We ran PBEsol+DMFT on orthorhombic Zr₂TiCo₆Sn₃ (Immm) and found that its electronic heat capacity coefficient γ is 85.04 mJ/(mol K²).

We ran r2SCAN on hexagonal Sc₂Fe₃Sn (P6₃/mmc) and found that its energy above hull is 93 meV/atom, its cohesive energy is 4.49 eV/atom, its states at Fermi level is 0.35 per eV per atom, its unenhanced Sommerfeld coefficient is 4.98 mJ/(mol K²), its density is 6.31 g/cm³ and its formation energy with spin-orbit coupling is -0.270 eV/atom.

We ran PBEsol+DMFT on tetragonal CaMnAlIn₂ (P4/mmm) (remark: not the ground state) and found that its electronic heat capacity coefficient γ is 6.470 mJ/(mol K²).

When orthorhombic MgZr₃As₄ (Cmmm) is calculated with r2SCAN, the energy above hull is 33 meV/atom, the cohesive energy is 4.92 eV/atom, the states at Fermi level is 0.40 per eV per atom, the unenhanced Sommerfeld coefficient is 7.60 mJ/(mol K²) and the density is 6.07 g/cm³.

We ran r2SCAN on D023-ZrGa₃ (I4/mmm) and found that its electron phonon coupling lambda is 0.27, its three lowest branches share of lambda is 20 %, its superconducting temperature is 0.00 K, its superconducting temperature anisotropic is 0.00 K, its Sommerfeld coefficient with phonon enhancement is 2.5 mJ/(K² mol of formula units) and its states of both spins at Fermi level is 0.21 per eV per atom. Experiment gives ZrGa3 (tetragonal, I4/mmm) a Sommerfeld coefficient of 2.5 mJ/(mol K²).

When Pd5Al is calculated with r2SCAN, the volume change on forming from the elements is -3.07 %, the heat of formation is -274.2 kJ/mol, the energy above competing phases is -31.8 kJ/mol, the Young's modulus is 149 GPa, the bulk modulus is 177 GPa and the shear modulus is 55 GPa.

When amorphous ZrN (atomic ratio Zr:N = 62:38) is calculated with r2SCAN (remark: a learned potential made the glass; some cells are partly ordered), the states at Fermi level is 0.49 per eV per atom and the bare Sommerfeld coefficient is 1.4 ×10⁻⁴ k_B/K per atom.

When rhombohedral PuZrAs₂ (R3̄m) is calculated with r2SCAN, the energy above hull is 0.0 meV/atom, the cohesive energy is 5.11 eV/atom, the states at Fermi level is 0.18 per eV per atom, the unenhanced Sommerfeld coefficient is 1.68 mJ/(mol K²), the density is 8.90 g/cm³ and the formation energy with spin-orbit coupling is -1.431 eV/atom.

We ran r2SCAN on trigonal NbV₈W₃ (P3m1) and found that its energy above hull is 25 meV/atom, its cohesive energy is 5.69 eV/atom, its states at Fermi level is 0.54 per eV per atom, its unenhanced Sommerfeld coefficient is 15.4 mJ/(mol K²), its density is 10.16 g/cm³ and its formation energy with spin-orbit coupling is -0.037 eV/atom.

When CaPdGa (P-62m) is calculated with r2SCAN, the energy above hull is 52 meV/atom, the cohesive energy is 3.73 eV/atom, the states at Fermi level is 0.60 per eV per atom, the unenhanced Sommerfeld coefficient is 4.23 mJ/(mol K²) and the density is 6.01 g/cm³.

We ran r2SCAN on rhombohedral SrNi₂IrGa₄ (R3̄m) and found that its energy above hull is 101 meV/atom, its cohesive energy is 4.13 eV/atom, its states at Fermi level is 0.44 per eV per atom, its unenhanced Sommerfeld coefficient is 8.40 mJ/(mol K²), its density is 8.14 g/cm³ and its formation energy with spin-orbit coupling is -0.428 eV/atom.

We ran r2SCAN+U on Mn3O5F (P2/m) and found that its energy above hull is 38 meV/atom, its states at Fermi level is 0.16 per eV per atom, its unenhanced Sommerfeld coefficient is 3.51 mJ/(mol K²) and its density is 4.95 g/cm³.